DFT results

| Compound | Space group | System | Theory | Remark | Result |
|---|---|---|---|---|---|
| ReTeS | F-43m | at 300 K | DFT (r2SCAN) | - | size of cubic forces relative to harmonic forces in per cent for classical thermal motion 12; percentage contribution of four-phonon processes to the scattering of heat-carrying phonons 2; percentage contribution of tunneling to thermal conductivity 1 |
| Fe2Co2Ni2GaAl | P-4m2 | - | DFT (r2SCAN) | - | elastic shear modulus 85.9 GPa; E 223 GPa; lateral contraction ratio ν 0.30; crystallographic density Dx 7.85 g/cm³; K 181 GPa; universal anisotropic index 2.3 |
| CoAl2Si2 | C2/m, No. 12 | - | DFT (r2SCAN) | without LO-TO splitting | highest optical phonon frequency at Γ 439 cm^-1 |
| Rb2NaZnF6 | Fm-3m, No. 225 | on the lattice of K2NaZnF6 | r2SCAN+SOC | doubtful: the average over energy may be far from the value at the Fermi level itself, and can even change the other way | density of states N(E) averaged over approximately EF ± 0.2 eV 0.842 states/eV per atom |
| orthorhombic YF3(111) grown on tetragonal SnO2(100) | - | - | r2SCAN+rVV10 | - | W_sep 1.45 J/m2; shortest nearest-neighbour distance across the interface 2.08 Å; interfacial dipole -0.74 eV |
| CuAgAuZn | I-4m2, No. 119 | - | DFT (r2SCAN) | - | unscreened free-carrier plasma energy ħω_p 9.12 eV; lowest principal unscreened plasma frequency 9.02 eV; negative of the ratio of the real to the imaginary part of the permittivity at 633 nm 8.3; solar-weighted absorptance of an optically thick sample 14 %; VLT (10 nm film) 58 %; hyperbolic spectral bandwidth Δ(ħω) 0.00 eV |
| Y2Pd4Ga3Al | P-4m2, No. 115 | - | DFT (r2SCAN) | - | gallium 4p occupation number per atom 2.3; occupied Ga 4p band centre relative to EF -2.98 eV; aluminum 3p occupation number per atom 2.1; occupied Al 3p band centre relative to EF -3.29 eV |
| Sr2RuTlO6 | Fm-3m, No. 225 | - | SCAN+rVV10 | not the ground state | harmonic mean of the directional hole effective masses 1.842 m₀; maximum spin magnetic moment on a single atom 2.043 μ_B |
| Al3Ga3Sb4As2 | P3m1, No. 156 | - | DFT (r2SCAN) | - | crystallographic density Dx 4.748 g/cm³; avg. NN distance rNN 2.566 Å; cell parameter a 4.245 Å; c-axis lattice parameter 20.78 Å; first-shell ⟨d⟩ at the Ga site 2.589 Å |
| UPuN2 | R-3m, No. 166 | - | DFT (r2SCAN) | - | product of resistivity and electron mean free path along the least favourable axis 19.2 ×10⁻¹⁶ Ω m²; spin polarisation of the current -41 % |
| LiCo(PO4)F | P-1 | - | r2SCAN+U | - | antiferromagnetic ordering temperature 84 K; molecular-field ordering temperature 140 K; ΘCW -158 K; spin-wave bandwidth 20 meV; largest spin-wave velocity 9.2 km/s; minimum spin-wave velocity 2.7 km/s |
| Ir2ZnIn | P4/mmm | - | DFT (r2SCAN) | - | product of resistivity and electron mean free path along the least favourable axis 15.4 ×10⁻¹⁶ Ω m² |